DFT results

Q: What does DFT-HSE06 give for Cs<sub>2</sub>AuBr in R3m?
A: The unit cell volume (hexagonal axes, 12 atoms) is 603.0 Å³.

Task: estimate the DFT-PBEsol result for MgScRhZn in F-43m.
Answer: unit cell volume 259.9 Å³ and number of atoms in the cell 16

Q: What does DFT-r2SCAN give for NiAg<sub>2</sub>Sn<sub>3</sub> in P3m1?
A: The unit cell volume (6 atoms) is 126.7 Å³.

Q: What does DFT-HSE06 give for TlBiF<sub>4</sub> in P4/mmm?
A: The unit cell volume (6 atoms) is 107.4 Å³.

Task: estimate the DFT (LDA) result for CaZn2 in Imma.
Answer: unit cell volume (Z = 4) 226.6 Å³

Q: What does PET-OMat-S (machine-learned potential) give for Ca<sub>3</sub>Pd<sub>2</sub>Ag in P4/mmm?
A: The unit cell volume (Z = 1) is 140.5 Å³.

Task: estimate the DFT-r2SCAN result for Li2PtP in P-6m2.
Answer: unit cell volume (Z = 2) 117.8 Å³ and volume per atom 14.72 Å³

Q: What does DFT-r2SCAN give for Li<sub>2</sub>ScPuO<sub>6</sub> in R3?
A: The unit cell volume (hexagonal axes, Z = 3) is 336.9 Å³.

Task: estimate the r²SCAN+D4 result for tremolite Ca<sub>2</sub>Mg<sub>5</sub>Si<sub>8</sub>O<sub>22</sub>(OH)<sub>2</sub>.
Answer: unit cell volume 897.1 Å³, number of formula units Z 2 and volume per atom 10.94 Å³

Task: estimate the DFT-r2SCAN result for SrCu<sub>4</sub>Au<sub>8</sub> in I4/mmm.
Answer: unit cell volume 442.3 Å³ and number of formula units Z 2

Q: What does SevenNet-0+D3(BJ) (machine-learned potential) give for CsRbOsO<sub>4</sub> in I-4 (remark: doubtful: it relaxed to a cell whose proportions differ from the given one's by over 8%)?
A: The unit cell volume (Z = 2) is 407.0 Å³ and the volume per atom is 29.07 Å³.

Task: estimate the r²SCAN+U result for LiMg(SO<sub>4</sub>)F in Imma.
Answer: unit cell volume (Z = 4) 345.0 Å³

Task: estimate the LAK result for BaMn<sub>2</sub>Sb<sub>2</sub> in I4/mmm.
Answer: unit cell volume (10 atoms) 299.3 Å³ and volume per atom 29.93 Å³

Task: estimate the DFT-r2SCAN result for LuIr in P63/mmc.
Answer: unit cell volume (4 atoms) 86.55 Å³ and volume per atom 21.64 Å³

Q: What does DFT-r2SCAN give for wurtzite BeTe in P63mc?
A: The unit cell volume (Z = 2) is 90.81 Å³.

Q: What does DFT-PBEsol give for SnO (tin monoxide) in Fm-3m?
A: The unit cell volume (Z = 4) is 127.2 Å³ and the volume per atom is 15.91 Å³.

Task: estimate the DFT-PBEsol result for CuHg(SeO<sub>3</sub>)<sub>2</sub> in P2<sub>1</sub>/c.
Answer: unit cell volume (40 atoms) 587.6 Å³

Q: What does r²SCAN+rVV10 give for LiTlYBr<sub>5</sub> in C2/c?
A: The unit cell volume is 1042 Å³, the number of atoms in the cell is 32 and the volume per atom is 32.57 Å³.

Q: What does DFT-r2SCAN give for Zn<sub>8</sub>Sn in I4/mmm?
A: The unit cell volume is 285.5 Å³ and the number of atoms in the cell is 18.

Task: estimate the DFT-r2SCAN result for ZnNi2O3(O2) in C2/m.
Answer: unit cell volume (Z = 4) 339.5 Å³

Task: estimate the PET-OMat-S (machine-learned potential) result for VNbN<sub>2</sub> in Cmc2<sub>1</sub>.
Answer: unit cell volume (16 atoms) 159.0 Å³ and volume per atom 9.937 Å³

Task: estimate the r²SCAN+rVV10 result for TaI4 in P-1.
Answer: unit cell volume 769.4 Å³, number of formula units Z 4 and volume per atom 38.47 Å³

Task: estimate the revPBE result for Pd<sub>3</sub>Li in Pm-3m.
Answer: unit cell volume 59.86 Å³ and number of formula units Z 1

Q: What does AM05 give for MgZn<sub>3</sub>O<sub>4</sub> in P-43m?
A: The unit cell volume is 95.39 Å³, the number of atoms in the cell is 8 and the volume per atom is 11.92 Å³.

Q: What does PET-MAD-S 1.6 (machine-learned potential) give for Zr<sub>3</sub>CuAu<sub>2</sub>Ga<sub>3</sub>Sn<sub>3</sub> in P-1?
A: The unit cell volume (12 atoms) is 224.5 Å³ and the volume per atom is 18.71 Å³.

Q: What does r²SCAN+rVV10 give for RaBa(O<sub>2</sub>)<sub>2</sub> in Cmmm?
A: The unit cell volume (Z = 2) is 204.8 Å³.

Task: estimate the DFT-r2SCAN result for Li<sub>8</sub>CdSn<sub>4</sub>Te<sub>3</sub>S<sub>10</sub> in C2.
Answer: unit cell volume 1275 Å³ and number of formula units Z 2

Task: estimate the DFT-r2SCAN result for Rb<sub>4</sub>BaF<sub>5</sub> in I4/m.
Answer: unit cell volume (Z = 2) 639.6 Å³

Q: What does PET-MAD-S 1.6 (machine-learned potential) give for zircon-type hafnium silicate?
A: The unit cell volume (Z = 4) is 258.9 Å³.

Q: What does DFT-r2SCAN give for Gd<sub>3</sub>InN in Pm-3m?
A: The unit cell volume is 116.0 Å³ and the number of formula units Z is 1.

Q: What does PET-MAD-S 1.6 (machine-learned potential) give for In<sub>2</sub>Al<sub>3</sub>P<sub>2</sub>Sb<sub>3</sub> in R3m?
A: The unit cell volume (hexagonal axes) is 832.1 Å³ and the number of formula units Z is 3.

Task: estimate the DFT-PBEsol result for MoCoNi<sub>2</sub> in F-43m.
Answer: unit cell volume 184.4 Å³ and number of formula units Z 4